First-principles data

Task: estimate the r²SCAN+D4 result for SCl4 [P-1].
Answer: density 1.99 g/cm³

Task: estimate the r²SCAN result for PdIn2Te3 [#166].
Answer: logarithmic mean energy of the phonons that couple in r2SCAN 6.6 meV, London penetration depth without defects in r2SCAN 57 nm, coherence length without defects in r2SCAN 98 nm, spread of the superconducting gap over the Fermi surface in r2SCAN 43 % and product of λ and the phonons' mean square energy in r2SCAN 71 meV²

Q: What does r²SCAN give for U4BeSi3 [#36]?
A: The largest atomic moment is 0.92 μB, the magnetisation is 0.00 T and the size of the spin polarisation at Fermi level is 0.0 %.

Q: What does r²SCAN give for BaNb2O5 [#65]?
A: The least plasma energy over polarisations is 2.30 eV, the share of sunlight that a flat surface absorbs is 50 % and the ratio of the second-greatest to the greatest of the three principal plasma energies is 0.75.

Task: estimate the r²SCAN+rVV10 result for HoCCl [#12].
Answer: volume 19.2 Å³/atom

Task: estimate the r²SCAN+U fit to orders, mean field result for NaFe2OF5 [Imm2] (transition: Néel).
Answer: mean-field Néel temperature by the fit to orders 929 K

Q: What does r²SCAN+U give for Na2LiFeF6 [#225]?
A: The density is 3.20 g/cm³ and the energy above competing phases is 52 meV/atom.

Q: What does HSE give for LiSrP [P-6m2] (remark: without LO-TO splitting)?
A: The top optical phonon is 429 cm-1.

Task: estimate the r²SCAN result for LiAsO2 [P21].
Answer: volume 14.0 Å³/atom

Q: What does r²SCAN with spin-orbit coupling give for SnWO4 (tin tungstate) [#9]?
A: The spin splitting at the valence edge in r2SCAN is 0.000 meV, the Rashba coefficient of the valence edge in r2SCAN is 0.09 eV Å, the share of the valence edge's spins on one axis in r2SCAN is 98 %, the overall share of the valence edge's spins on one axis in r2SCAN is 98 % and the spin splitting at the conduction edge in r2SCAN is 167 meV.

Task: estimate the HSE06@PBE result for cristobalite-like boron phosphate.
Answer: theoretical smallest direct gap 9.791 eV

Task: estimate the PBEsol with the coupling to phonons result for YPt3Ge [#99].
Answer: Sommerfeld coefficient γ 6.45 mJ/(mol K²)

Q: What does GGA-PBEsol give for α-zirconium [#194] (+1% biaxial strain parallel to (0001))?
A: The density of states within about 0.2 eV of the Fermi level is 0.999 states/eV per atom, the mean Fermi velocity is 2.914 10⁵ m/s, the Drude plasma energy (mean over directions) is 4.103 eV, the Drude plasma energy (in the basal plane) is 3.969 eV, the Drude plasma energy (along c) is 4.359 eV and the resistivity times mean free path, ρλ (mean over directions) is 12.94 10⁻¹⁶ Ω m².

Task: estimate the r²SCAN result for Ba2CuO2I2 [I4/mmm].
Answer: volume 26.4 Å³/atom

Task: estimate the LDA+U result for FeAs4 [C2/c].
Answer: hole mass (harmonic mean over directions) 0.409 m_e

Task: estimate the r²SCAN+rVV10 result for Li2Ge4Te5 [#164].
Answer: net moment 0.00 μB/atom

Q: What does r²SCAN give for Cu2OF2 [#15]?
A: The density is 5.42 g/cm³, the energy above competing phases is -8 meV/atom and the cohesive energy is 3.89 eV/atom.

Q: What does HSE give for antiperovskite Li3OBr [Pm-3m]?
A: The theoretical band gap is 5.89 eV.

Task: estimate the r²SCAN with the coupling to phonons result for RbPtTl [#129].
Answer: Sommerfeld coefficient γ in r2SCAN 2.91 mJ/(mol K²)

Q: What does MACE-MPA-0 (machine-learned potential) give for ScCdAlO4 [#160]?
A: The volume is 12.1 Å³/atom.

Task: estimate the r²SCAN result for CaFeO(PO4) [#15].
Answer: density 3.77 g/cm³, energy above competing phases 25 meV/atom and cohesive energy 5.61 eV/atom

Task: estimate the PET-OMAD-S (machine-learned potential) result for full-Heusler VFe2Al.
Answer: shear modulus (Hill average) 129.6 GPa, Young's modulus (Hill average) 325.7 GPa, elastic constant C11 394.2 GPa, elastic constant C12 136.9 GPa, elastic constant C44 130.3 GPa and Poisson's ratio (Hill average) 0.256

Q: What does GGA-PBEsol give for Ba2LaSbO6 [R-3]?
A: The lowest optical phonon at the zone centre (negative if imaginary) is 34.40 cm⁻¹.

Task: estimate the GGA-PBEsol result for Ga3AlP4 [P-43m].
Answer: volume 20.2 Å³/atom

Task: estimate the LAK result for zinc-blende GaSb [F-43m].
Answer: volume 30.6 Å³/atom

Task: estimate the r²SCAN, of the electrons alone result for HgBe3Te4 [#121].
Answer: refractive index 2.856 and birefringence 0.087

Q: What does optB86b-vdW give for YTi3Ge [#129]?
A: The density is 5.28 g/cm³.

Task: estimate the PBE+D3(BJ) result for a sheet of PtO2 [P63mc] (2 layers).
Answer: cleavage energy 0.48 J/m2

Task: estimate the optB88-vdW result for W3Re2 [R-3m].
Answer: theoretical band gap 0.00 eV

Q: What does r²SCAN give for K2PtSiS4 [I4/mcm]?
A: The density is 3.85 g/cm³, the energy above competing phases is 31 meV/atom and the cohesive energy is 4.07 eV/atom.

Task: estimate the GGA-PBEsol result for antifluorite sodium sulfide.
Answer: lowest optical phonon at the zone centre (negative if imaginary) 189.7 cm⁻¹, mean lattice thermal conductivity at 300 K 5.797 W/(m K) and mean lattice thermal conductivity at 300 K with a single isotope of each element 5.813 W/(m K)

Q: What does GGA-PBE give for Rb2NaCoO4 [#121]?
A: The largest atomic moment is 2.08 μB, the magnetisation is 0.00 T and the lead of parallel spins over the best other order is -47.9 meV per magnetic atom.